We ran HSE06 on CsRbBa2Hf2Ta2O12 [Cmcm] and found that its theoretical E_g is 2.66 eV. When BiAlO3 [Cm] is calculated with HSE06, the theoretical E_g is 3.10 eV. When La2Cu2In [Pbam] is calculated with r²SCAN, the theoretical E_g is 0.00 eV. We ran r²SCAN on Th3Co2Sn7 [Cmmm] and found that its theoretical E_g is 0.00 eV. We ran PBEsol on BaZnF4 [Cmc21] and found that its theoretical E_g is 4.61 eV. We ran HSEsol on AgAl4 [R-3m] (-1% uniaxial strain along [11-20]) and found that its theoretical E_g is 0.00 eV. When Rb₂CuPo₂ [Ibam, no. 72] is calculated with N12, the theoretical E_g is 0.00 eV. When NbMnFe [Imma] is calculated with r²SCAN, the theoretical E_g is 0.00 eV.